r2SCAN+rVV10 run on PuSn4Te5 (I4/mmm) finished: magnetization = 0.21 T, spin polarization at EF = 24 %
r2SCAN run on HfMnFe4 (F-43m) finished: mean Hf Bader volume = 13.5 Å^3, mean Mn Bader volume = 13.2 Å^3, mean Fe Bader volume = 13.4 Å^3
r2SCAN run on CeHf3O8 (P-1) finished: frequency of the highest phonon mode = 743 1/cm, frequency of the highest longitudinal optical (LO) mode at the Γ point = 742 1/cm, centroid of the phonon DOS = 343 1/cm, equivalent Debye temperature for the first phonon frequency moment = 657 K, largest gap in the vibrational density of states (VDOS) = 0 1/cm, ZPVE = 63.7 meV atom⁻¹
r2SCAN+rVV10 run on C12H23BrO3 (P-1) finished: bromine 4p occupation number per atom = 5.1, occupied Br 4p band center relative to the valence band maximum = -1.33 eV
r2SCAN run on VRh (P4/mmm) finished: Debye temperature from elastic constants = 451.1 K
r2SCAN run on Ag2Cr2PS6 (C2/m) finished: slope of ln(magnetic moment) vs. ln(volume) = 0.13, bulk modulus (K) = 18.8 GPa
r2SCAN run on Nb3C3Sb (R3m) finished: net magnetic moment μ = 0.00 μB per atom
r2SCAN+rVV10 run on InTi4Se8 (R-3m) finished: worst-axis ρ0λ = 142 ×10⁻¹⁶ Ω m²
r2SCAN run on CuNbO3F (P-1) (remark: without LO-TO splitting) finished: ω_max(Γ) = 940 1/cm
r2SCAN run on LiLa4CuO8 (Cmmm) finished: lanthanum 5d occupation number per atom = 1.2, occupied La 5d band center relative to the valence band maximum = -2.58 eV, lanthanum 4f occupation number per atom = 0.2, occupied La 4f band center relative to the valence band maximum = -1.73 eV, copper 3d occupation number per atom = 9.0, occupied Cu 3d band center relative to the valence band maximum = -3.31 eV
HSE06+SOC run on Ag2SnTe2S (Cmc2_1), n-type carriers finished: highest power factor normalised by the relaxation time at room temperature = 5.7 ×10¹⁰ W/(m K² s), highest power factor normalised by the relaxation time at 600 K = 11 ×10¹⁰ W/(m K² s), highest power factor normalised by the relaxation time at 900 K = 15 ×10¹⁰ W/(m K² s)
r2SCAN run on Ba3Mg2In9 (Immm) finished: shear modulus = 21.1 GPa, Young's modulus of elasticity = 53.6 GPa, Poisson ratio (ν) = 0.27, density = 6.06 g/cm^3, bulk modulus (K) = 37.7 GPa, universal anisotropy factor AU = 0.68